Simulation summary

Task: estimate the DFT (r2SCAN) result for monoclinic BaCO₃ (space group P2₁/m, #11).
Answer: highest phonon frequency 1522 cm-1, highest longitudinal phonon frequency at gamma 1522 cm-1, mean phonon frequency 502 cm-1, Debye temperature of the mean phonon frequency 962 K, widest phonon gap 403 cm-1 and zero point energy 93.3 meV/atom

Task: estimate the DFT (r2SCAN) result for Al1 Y2 (space group P6₃/mmc, #194).
Answer: states at the Fermi level 1.05 per eV per atom

Task: estimate the G₀W₀@r2SCAN result for Ba2 P2 Zn1 (space group Ibam, #72) (start: r²SCAN).
Answer: least direct gap by G0W0 from r2SCAN 1.54 eV and excess of the least direct gap over the band gap by G0W0 from r2SCAN 0.18 eV

Task: estimate the DFT (r2SCAN) result for ordered Sr₀.₂Ca₀.₈Au (space group P4/mmm, #123).
Answer: unscreened plasma energy of free electrons 6.10 eV, least unscreened plasma energy over polarisations 5.90 eV, lowest plasmon 10.79 eV, plasmonic quality −ε1/ε2 at 633 nm 1.1, sunlight absorbed by an opaque piece 32 % and daylight through a 10 nm film 60 %

Q: What does DFT (r2SCAN) give for Pt4Cu3Ge (space group I4/mmm)?
A: The unscreened plasma energy of free electrons is 6.41 eV, the least unscreened plasma energy over polarisations is 5.86 eV, the plasmonic quality −ε1/ε2 at 633 nm is 0.08, the sunlight absorbed by an opaque piece is 37 %, the daylight through a 10 nm film is 23 % and the width of hyperbolic range is 0.00 eV.

Q: What does r2SCAN shifted to the HSE06 gap give for Br1 Cl1 Eu2 O2 Zn1 (space group I4mm, #107)?
A: The calculated onset above band gap is 0.23 eV, the onset of direct absorption at 10 per μm is 3.46 eV, the direct absorption at 589 nm is 0.00 per μm and the efficiency of an ideal solar cell 0.5 μm thick by direct absorption is 11.3 %.

Task: estimate the DFT (r2SCAN) result for O2 Ru1 (space group P4₂/mnm, #136).
Answer: field gradient Vzz (Ru) 9.30 ×10²¹ V/m², field gradient's asymmetry (Ru) 0.80, quadrupole coupling size (Ru) 103 MHz, highest NQR line (Ru) 28.3 MHz, field gradient Vzz (O) -4.53 ×10²¹ V/m² and field gradient's asymmetry (O) 0.37

Task: estimate the r2SCAN+U result for Mg1 Ni1 O8 P2 Sr1 (space group P1̄, #2) (at 300 K).
Answer: cubic forces at classical thermal displacements percent of harmonic 13, four phonon percent of heat carrying phonons scattering 10 and tunnelling percent of conductivity 16

Task: estimate the r2SCAN+rVV10 result for P2 Se1 Sr4 (space group Fd3̄m, #227) (remark: without LO-TO splitting).
Answer: highest zone-center phonon 280 cm⁻¹

Q: What does optB86b-vdW give for S1 Si1 Te1 (space group P2₁/c, #14)?
A: The density is 3.62 g/cm³ and the energy above competing phases is 36 meV/atom.

Task: estimate the DFT (r2SCAN) result for Al1 Ba1 Sn1 (space group P6̄m2, #187).
Answer: bulk modulus 41 GPa

Task: estimate the Eliashberg theory (on r2SCAN's linear response, with PBEsol's spin-orbit correction) result for Hf2 N1 Zn1 (space group Cmcm, #63).
Answer: Sommerfeld coefficient γ in r2SCAN, with any correction for spin-orbit coupling 6.42 mJ/(mol K²), superconducting temperature by anisotropic Eliashberg theory in r2SCAN, with any correction for spin-orbit coupling 2.9 K, electron-phonon coupling λ 0.61, superconducting temperature by isotropic Eliashberg theory in r2SCAN, with any correction for spin-orbit coupling 2.4 K, spread of the superconducting gap over the Fermi surface in r2SCAN, with any correction for spin-orbit coupling 65 % and London penetration depth without defects in r2SCAN, with any correction for spin-orbit coupling 74 nm

Task: estimate the DFT (r2SCAN) result for Fe4 Pd1 Zr5 (space group P4/mmm, #123).
Answer: nearest neighbours (Zr–Fe) 2.74 Å and nearest neighbours (Zr–Pd) 2.90 Å

Q: What does r2SCAN+rVV10 give for C₅H₈N₂ (space group P2₁/c, #14)?
A: The electron effective mass is 3.90 electron masses.

Q: What does r2SCAN with HSE06 band edges give for lithium substituting for strontium in celestine (SrSO₄) (in the growth that favours it most) (remark: further charges may be stable)?
A: The formation energy with Fermi level in mid gap is -0.79 eV.

Task: estimate the DFT (r2SCAN) result for Al2 Ge3 Y2 (space group C2/m, #12).
Answer: shear modulus 36 GPa and Young's modulus 92 GPa

Q: What does DFT (r2SCAN) give for Cu4 Ga3 Sc2 (space group Cmce, #64)?
A: The reflectance (450 nm) is 44 %, the reflectance (550 nm) is 53 %, the reflectance (633 nm) is 63 % and the reflectance (650 nm) is 64 %.

Task: estimate the DFT (r2SCAN) result for Ga3 Pt4 Ta1 Y2 (space group P4̄m2, #115).
Answer: bulk modulus 151 GPa

Task: estimate the DFT (r2SCAN) result for a randomly substituted solid solution of BaTi₀.₃₈₁Sn₀.₆₁₉O₃ (space group Pm3̄m, #221).
Answer: formation energy -2.8 eV per atom

Q: What does MACE-MPA-0 (machine-learned potential) give for La1 P1 Rh2 Si2 (space group I4/mmm, #139)?
A: The lowest optical phonon at the zone centre (negative if imaginary) is -68.17 cm⁻¹.

Task: estimate the MACE-MPA-0 (machine-learned potential) result for Sn2SiSe3S (space group Cm) (Cm order with 56% unlike pairs).
Answer: volume 32 Å³ per atom

Q: What does DFT (r2SCAN) give for N2 Sc1 Ti1(101̄1) (space group R3̄m, #166) (half a plane of Sc termination above N)?
A: The outer atoms move out from slab middle (Sc) is -0.05 Å.

Q: What does hybrid DFT (HSE06) give for LaPd2Pt2Ag (space group Imm2) (on the lattice of SrPd2Pt2Ag)?
A: The density of states within about 0.2 eV of the Fermi level is 0.603 states/eV per atom.

Task: estimate the hybrid DFT (HSE06) result for ordered RbZnSb₀.₅As₀.₅ (space group P6̄m2, #187).
Answer: calculated band gap 0.3 eV